With r²SCAN, we obtain for Ca2PdPt2Be [P21/m] a total magnetic moment per formula unit of 0.00 μB. Calculations on MgGa$_2$GeO$_6$ [R3, #146] with r²SCAN yield a total magnetic moment per formula unit of 0.00 μB. Calculations on CoNi [P-6m2] with PBEsol yield a total magnetic moment per formula unit of 2.28 μB. With r²SCAN, we obtain for MnFe$_3$PdNi$_5$ [Pmm2, #25] (remark: doubtful: it relaxed to a cell whose proportions differ from the given one's by over 8%; another spin order may be lower) a total magnetic moment per formula unit of 16.88 μB. Calculations on La$_4$InAlTiTa$_4$O$_{20}$ [P$\bar{1}$, #2] with r²SCAN yield a total magnetic moment per formula unit of 0.00 μB. With r²SCAN, we obtain for MgThN$_2$ [Pnma, #62] a total magnetic moment per formula unit of 0.00 μB. With HSE06, we obtain for ScInS$_3$ [I4$_1$/amd, #141] a total magnetic moment per formula unit of 0.00 μB. Calculations on PtNi [Pmmn, #59] with optPBE-vdW yield a total magnetic moment per formula unit of 1.08 μB. With HSE06, we obtain for Fe$_5$Ni$_6$Sn [C2/m, #12] (remark: another spin order may be lower) a total magnetic moment per formula unit of 19.91 μB. Calculations on FeGa$_4$In [I4/mcm, #140] with r²SCAN (remark: another spin order may be lower) yield a total magnetic moment per formula unit of 1.79 μB. With r2SCAN+rVV10, we obtain for trigonal Cl6LiNpPb [No. 163] a total magnetic moment per formula unit of 0.00 μB. Calculations on NaTiF5 [P-1] with r2SCAN+rVV10 yield a total magnetic moment per formula unit of 0.00 μB. Calculations on Sn$_3$As$_2$O [Cm, #8] with r²SCAN yield a total magnetic moment per formula unit of 0.00 μB. With r²SCAN, we obtain for Zr$_{54}$Os$_{17}$ [Immm, #71] a total magnetic moment per formula unit of 0.00 μB. Calculations on Cr4O5(OH)3 [Pm] with r2SCAN+U (remark: the magnetic order is undecided) yield a total magnetic moment per formula unit of 11.00 μB. With PBEsol+U, we obtain for Sr$_2$TiMnO$_6$ [Fm$\bar{3}$m, #225] (remark: not the ground state) a total magnetic moment per formula unit of 3.0 μB.